| Crystal | Symmetry | Method | Remark | Result |
|---|---|---|---|---|
| BaCo2Si | P63/mmc | hybrid DFT (HSE06) | another spin order may be lower | magnetic moment 3.54 μB/formula unit |
| sodium strontium osmium chloride Na₂SrOsCl₈ | P2/m | r2SCAN+rVV10 | - | net magnetic moment 0.00 μB/formula unit |
| tantalum cobalt phosphide Ta₄CoP | P4/mcc | DFT-PBE | - | magnetic moment 0.00 μB per formula unit |
| GdKSeS | P2/m | hybrid DFT (HSE06) | another spin order may be lower | net moment m per formula unit 7.0 Bohr magnetons |
| barium scandium manganese oxide Ba₃ScMn₂O₉ | P3̄m1 | DFT (r2SCAN) | not the ground state | net moment m per formula unit 6.98 Bohr magnetons |
| Ba2MnScO5 | Pnma | r2SCAN+U | - | net magnetic moment 0.00 μB per formula unit |
| Cu3Co2Ni | P4/mmm | WC | another spin order may be lower | net magnetic moment 3.75 μB per formula unit |
| Ag₂Mn₂AsS₆ | C2 | DFT-PBEsol | doubtful: the cells may differ in a second way, such as a distortion that only some of them made, so their differences needn't come from the stated change; another spin order may be lower | magnetic moment per formula unit 5.41 μB |